{"compound": "solid hydrogen peroxide (HO)", "system": "external pressure of 8 GPa", "method": "HSE06+BSE", "binding energy of the lowest direct exciton [eV]": 3.275, "energy of the lowest bright exciton [eV]": 4.568, "refractive index at 589 nm with excitons": 1.672}
{"compound": "tetragonal indium monoxide", "space_group": "I4/mmm", "system": "O-site S (SO)", "method": "r²SCAN with HSE06 band edges", "transition level above valence band (+2/0) [eV]": 0.59, "transition level below conduction band (+2/0) [eV]": 1.05}